Computed values

* SrYCuTeS<sub>2</sub> (space group #63), electron carriers: HSE06 with spin–orbit coupling thermoelectric power (TEP) at 900 K with doping of 1e+18 per cubic centimetre -605 μV K⁻¹, thermoelectric power (TEP) at 900 K with doping of 1e+19 per cubic centimetre -408 μV K⁻¹, thermoelectric power (TEP) at 900 K with doping of 1e+20 per cubic centimetre -217 μV K⁻¹, thermoelectric power (TEP) at 900 K with doping of 1e+21 per cubic centimetre -70 μV K⁻¹
* C<sub>14</sub>H<sub>20</sub>N<sub>2</sub>NiO<sub>8</sub>S<sub>2</sub> (space group #2): r2SCAN+rVV10 hole effective density of states (Nv) at room temperature 5.4e+20 cm^-3, E(VB) − E(VB−1) in the spin channel of the valence-band maximum 0.40 eV, ΔE to VB top of opposite spin 0.28 eV
* La<sub>2</sub>NiPtGe<sub>4</sub> (space group #38), superlattice with a 1 + 1 repeat: hybrid DFT (HSE06) theoretical energy band gap 0.00 eV
* Ba2LaTaO6 (space group C2/m), +0.5% uniaxial strain along [100]: hybrid DFT (HSE06) theoretical energy band gap 5.09 eV
* Ni<sub>2</sub>Si<sub>3</sub> (space group #194): DFT (r2SCAN) elastic tensor component C<sub>11</sub> 255 GPa, elastic tensor component C<sub>12</sub> 180 GPa, elastic tensor component C<sub>13</sub> 82.5 GPa, elastic tensor component C<sub>33</sub> 354 GPa, elastic tensor component C<sub>44</sub> 95.6 GPa
* BiNiO<sub>3</sub> (space group #221): SevenNet-l3i5 (machine-learned potential) (remark: without LO-TO splitting) maximum zone-center phonon frequency (no LO-TO splitting) 622 cm^-1
* Sc<sub>5</sub>BiSb<sub>4</sub> (space group #71): r2SCAN+rVV10 number of electrons in occupied 3d states per Sc atom 1.8, E<sub>F</sub>-referenced center of mass of the occupied Sc 3d partial DOS -2.19 eV, number of electrons in occupied 6s states per Bi atom 1.7, E<sub>F</sub>-referenced center of mass of the occupied Bi 6s partial DOS -11.05 eV, number of electrons in occupied 6p states per Bi atom 4.0, E<sub>F</sub>-referenced center of mass of the occupied Bi 6p partial DOS -2.42 eV
* Cd<sub>2</sub>WVN<sub>4</sub> (space group #187): r2SCAN+SOC magnetization M 0.11 Bohr magnetons per atom
* ScK2RbI6 (space group R3, #146): r2SCAN+rVV10 Sc quadrupolar coupling constant C<sub>Q</sub> (absolute value) 0.370 MHz, highest-frequency Sc NQR line 0.079 MHz
* C18H18Bi2Br6S4 (space group P-1): r2SCAN+rVV10 shifted to the HSE06 gap static refractive index n(0) 2.12, high-frequency relative permittivity 4.48, refractive index at 589 nm 2.28, long-wavelength Δn 0.387, birefringence value (Δn) at λ = 589 nm 0.547, Abbe value 6.9
* (Hf<sub>0.25</sub>Ta<sub>0.75</sub>)<sub>2</sub>Si (space group #140), substitutionally disordered alloy: DFT (r2SCAN) E<sub>f</sub> -0.65 eV/atom
* Ba<sub>2</sub>Te<sub>3</sub> (space group #2): r2SCAN with spin–orbit coupling (remark: The undoped crystal's own electrons and holes change the coefficient by 10 μV/K or more up to 10¹⁸ per cm³ at 900 K, and the second set's often at heavier doping and lower temperature too. Those values hang on the gap, and on giving electrons and holes the same relaxation time. r2SCAN usually makes a gap too narrow. HSE06 gives these bands a gap of 1.41 eV) Seebeck coefficient along the most conductive principal axis at 600 K without doping -819 μV K⁻¹, Seebeck coefficient along the most conductive principal axis at 900 K without doping -592 μV K⁻¹, intrinsic S at T = 600 K along the principal axis with the second-largest σ 692 μV K⁻¹, intrinsic S at T = 900 K along the principal axis with the second-largest σ 460 μV K⁻¹, Seebeck coeff. (intrinsic, 3rd most conductive direction, 600 K) 260 μV K⁻¹, Seebeck coeff. (intrinsic, 3rd most conductive direction, 900 K) 239 μV K⁻¹
* V<sub>4</sub>SnC<sub>2</sub>Se (space group #187): PET-MAD-S 1.6 (machine-learned potential) lowest ω<sub>opt</sub>(Γ) (< 0 if imaginary) 84.26 cm^-1
* Ti<sub>2</sub>Ta<sub>2</sub>C<sub>3</sub> (space group #12): PET-OMat-S (machine-learned potential) lowest ω<sub>opt</sub>(Γ) (< 0 if imaginary) 144.0 cm^-1
* C<sub>16</sub>H<sub>20</sub>O<sub>2</sub> (space group #2): r2SCAN+rVV10 first-neighbor distance r(C–H) 1.08 Å, first-neighbor distance r(C–O) 1.35 Å, shortest C–C distance 1.37 Å
* SrMnBi<sub>2</sub> (space group #119), under 1.5 GPa pressure: DFT-PBEsol magnetization M 0.00 Bohr magnetons per atom